Calculated properties

orthorhombic Co5 Sb3 Sc3 (No. 44) was studied in DFT-PBE, where its volume of the conventional unit cell equals 350.5 Å³ and its number of atoms in the cell equals 22.
Ir6Zn3ZrAl2 (Immm) was studied in DFT-PBEsol, where its volume of the unit cell equals 336.5 Å³ and its number of atoms in the cell equals 24.
Within r²SCAN+U, triclinic Fe4 O9 Ti2 (No. 1) is found to have a cell volume V of 312.9 Å³ and a number of formula units Z of 2.
monoclinic As7 Bi1 S12 (No. 6) was studied in PET-OMat-S+D3(BJ) (machine-learned potential), where its cell volume V (Z = 1) equals 430.4 Å³.
Within DFT-PBE, tetragonal Mg1 Nb2 Se6 (No. 136) is found to have a unit cell volume (Z = 2) of 446.4 Å³.
trigonal B1 Li1 Pt2 (No. 164) was studied in DFT-PBEsol, where its volume of the conventional unit cell (Z = 1) equals 53.24 Å³ and its volume per atom equals 13.31 Å³.
Within HSE06+D3, orthorhombic Po1 Se2 (No. 61) is found to have a unit cell volume of 363.1 Å³ and a number of atoms in the cell of 12.
rhombohedral O6 Sr1 Ta2 (No. 155) was studied in DFT-HSE06, where its conventional cell volume (hexagonal axes, 27 atoms) equals 367.7 Å³.
Within DFT-r2SCAN, tetragonal O4 Ru1 Sr1 (No. 88) is found to have a conventional cell volume (24 atoms) of 349.9 Å³ and a volume per atom of 14.58 Å³.
trigonal Ga1 Ge1 Sb1 (No. 164) was studied in MS1, where its unit cell volume equals 161.9 Å³ and its number of formula units Z equals 2.
ecandrewsite (ZnTiO₃) was studied in r²SCAN+rVV10, where its unit-cell volume (hexagonal axes) equals 306.4 Å³, its number of formula units Z equals 6 and its volume per atom equals 10.21 Å³.
tetragonal Cu1 Sb2 Sr1 (No. 129) was studied in OFR2, where its volume of the unit cell (8 atoms) equals 204.9 Å³.